Computed values

Within r²SCAN+U, MgFeGaO₄ (magnesium iron gallium oxide) in Imma is found to have a number of electrons in occupied 2p states per O atom of 5.2 and an oxygen 2p band centre (filled states only, valence band top at zero) of -2.91 eV.
Within r²SCAN, Zr₅GeSb₃ in P6₃/mcm is found to have a number of electrons in occupied 4d states per Zr atom of 3.3, a normalized first moment of the occupied Zr 4d projected density of states about EF of -2.45 eV, a number of electrons in occupied 4s states per Ge atom of 1.3, a normalized first moment of the occupied Ge 4s projected density of states about EF of -9.39 eV, a number of electrons in occupied 4p states per Ge atom of 2.9 and a normalized first moment of the occupied Ge 4p projected density of states about EF of -3.39 eV.
Within r²SCAN+U, SrLaMnTaO₆ in Pc is found to have a number of electrons in occupied 5d states per La atom of 1.2, a lanthanum 5d band centre (filled states only, valence band top at zero) of -3.93 eV, a number of electrons in occupied 4f states per La atom of 0.2, a lanthanum 4f band centre (filled states only, valence band top at zero) of -2.94 eV, a number of electrons in occupied 3d states per Mn atom of 5.2 and a manganese 3d band centre (filled states only, valence band top at zero) of -2.27 eV.
La₂Ti₃O₉ (lanthanum titanium oxide) in P-1 was studied in r²SCAN, where its number of electrons in occupied 5d states per La atom equals 1.1, its lanthanum 5d band centre (filled states only, valence band top at zero) equals -2.29 eV, its number of electrons in occupied 4f states per La atom equals 0.2, its lanthanum 4f band centre (filled states only, valence band top at zero) equals -1.30 eV, its number of electrons in occupied 3d states per Ti atom equals 2.0 and its titanium 3d band centre (filled states only, valence band top at zero) equals -2.75 eV.
Within r²SCAN+rVV10, CuTiPSe₅ in P-1 is found to have a number of electrons in occupied 3d states per Cu atom of 9.7, a copper 3d band centre (filled states only, valence band top at zero) of -2.53 eV, a number of electrons in occupied 3d states per Ti atom of 2.7, a titanium 3d band centre (filled states only, valence band top at zero) of -2.68 eV, a number of electrons in occupied 3p states per P atom of 2.9 and a number of electrons in occupied 4p states per Se atom of 4.4.
Sc₃Zr₃IrTe₂ (scandium zirconium iridium telluride) in P-62m was studied in r²SCAN, where its number of electrons in occupied 3d states per Sc atom equals 1.9, its normalized first moment of the occupied Sc 3d projected density of states about EF equals -1.94 eV, its number of electrons in occupied 4d states per Zr atom equals 3.3, its normalized first moment of the occupied Zr 4d projected density of states about EF equals -1.92 eV, its number of electrons in occupied 5d states per Ir atom equals 8.0 and its normalized first moment of the occupied Ir 5d projected density of states about EF equals -3.17 eV.
SrLaCoFeO₆ in Cm was studied in r²SCAN+U, where its number of electrons in occupied 3d states per Fe atom equals 5.6, its iron 3d band centre (filled states only, valence band top at zero) equals -6.09 eV, its number of electrons in occupied 2p states per O atom equals 5.0 and its oxygen 2p band centre (filled states only, valence band top at zero) equals -2.80 eV.
Zr6NiGa2 in P-62m was studied in r²SCAN, where its number of electrons in occupied 4p states per Ga atom equals 2.4 and its normalized first moment of the occupied Ga 4p projected density of states about EF equals -2.00 eV.